Crystal, Symmetry, System, Functional, Remark, Drude ħω_p (c-axis component) [eV]
Pt3Zn, I4/mmm, on the lattice of Ir3Zn, PBEsol, doubtful, 4.500